First-principles data

## arsenenic acid (HAsO3) in P21/c
r²SCAN+rVV10 results
electrons per atom (filled shells, O 2p): 4.9
band centre from the valence band top (filled shells, O 2p): -2.20 eV

## Hf3Ti3Al2 in Pmmm
r2SCAN results
electrons per atom (filled shells, Hf 5d): 3.2
band centre from the Fermi level (filled shells, Hf 5d): -1.75 eV
electrons per atom (filled shells, Ti 3d): 2.9
band centre from the Fermi level (filled shells, Ti 3d): -1.28 eV
electrons per atom (filled shells, Al 3p): 2.5
band centre from the Fermi level (filled shells, Al 3p): -2.59 eV